Calculated properties

[r2SCAN meta-GGA] RbK2PuF6 [P21/c]: E_form = -3.40 eV/atom
[r2SCAN meta-GGA] AgIn5S8 [F-43m]: E_form = -0.72 eV/atom
[r2SCAN meta-GGA] Re3Nd2Si5 [P4/mnc]: E_form = -0.59 eV/atom
[r2SCAN meta-GGA] RbIBr2 [R-3m]: E_form = -1.21 eV/atom
[r2SCAN meta-GGA] LaAg2BiO2S2 [P4mm]: E_form = -1.46 eV/atom
[r2SCAN+D3(BJ)] CdLiI3 [C2/m]: E_form = -1.17 eV/atom
[r2SCAN+rVV10] C6H4Br2O2S [Cc]: E_form = -0.11 eV/atom
[r2SCAN meta-GGA] Zr3GeO8 [I-42m]: E_form = -3.27 eV/atom
[GGA-PBEsol] Ga3MoNbTi3 [P4mm]: E_form = -0.25 eV/atom
[r2SCAN meta-GGA] Ni9Mn2Hf [P4/mmm]: E_form = -0.27 eV/atom
[r2SCAN meta-GGA] Ta4Ti4Sc17C21 [P-1]: E_form = -0.72 eV/atom
[r2SCAN+rVV10] SnSe3 [I4/mmm]: E_form = -0.10 eV/atom
[r2SCAN+rVV10] Nb3InO9 [Cc]: E_form = -2.74 eV/atom
[GGA-PBEsol] Ga3ZnAu2 [P4_2/mcm]: E_form = -0.21 eV/atom
[HSE06 hybrid DFT] Cs4B6Sb11 [R3]: E_form = -0.22 eV/atom
[DFT-LDA] V3Mn4Si [Pmmm] (remark: doubtful: it includes the strain energy of another functional's geometry): E_form = -0.10 eV/atom
[r2SCAN+rVV10] Bi2MnHo6 [P-62m]: E_form = -0.57 eV/atom
[r2SCAN meta-GGA] Zn1.5Mg0.5PN3 [Cmc21], random alloy: E_form = -0.69 eV/atom
[r2SCAN meta-GGA] La4TeSe3Cl4 [Fmm2] (remark: doubtful: it includes the strain energy of another functional's geometry): E_form = -2.40 eV/atom
[r2SCAN meta-GGA] Co2Sc5As [I4/mcm]: E_form = -0.50 eV/atom
[r2SCAN meta-GGA] AuMoZr6 [I4/mmm]: E_form = -0.12 eV/atom
[r2SCAN meta-GGA] Cs2ZnSnTeSe3 [Cm]: E_form = -0.94 eV/atom
[r2SCAN+rVV10] Nb2O7Se [P2_1], nonmagnetic calculation: E_form = -2.25 eV/atom
[r2SCAN meta-GGA] AlNiCo3Si3 [R3]: E_form = -0.50 eV/atom